Calculated properties

[r2SCAN] BeCd₃Te₃Se in R3m: unit-cell volume (hexagonal axes, Z = 3) = 721.6 Å³
[rev-vdW-DF2] BaAl₂GaSi in I4mm: volume of the conventional unit cell = 221.5 Å³, number of atoms in the cell = 10, volume per atom = 22.15 Å³
[PBE] CsPbBrCl₂ in P4/mmm: cell volume (Z = 1) = 197.5 Å³
[PBEsol] HfSnO₄ in Pmn2₁: volume of the unit cell = 121.6 Å³, number of formula units Z = 2
[PET-OMat-S+D3(BJ) (machine-learned potential)] Ga4AlAs5 in I-4: cell volume = 458.4 Å³, number of formula units Z = 2
[PBE] gamma-PtBi₂: unit cell volume = 243.8 Å³, number of formula units Z = 3
[PBEsol] Li₂MgPb in P6₃/mmc: volume of the conventional unit cell (Z = 2) = 176.5 Å³
[PBEsol] Al3GaN4 in Pm-3m: cell volume = 68.66 Å³, number of formula units Z = 1
[SevenNet-0 (machine-learned potential)] Nb₂Mn₃Al in P6₃/mmc: conventional cell volume (12 atoms) = 167.9 Å³
[r2SCAN] CsO₃Cl in R3m: unit cell volume (hexagonal axes, 15 atoms) = 291.5 Å³
[LDA] Ir₄Ni₂Ge₃ in Amm2: cell volume V = 239.1 Å³, number of formula units Z = 2
[r2SCAN] Hf₄VCrN₄ in Cm: cell volume (20 atoms) = 245.9 Å³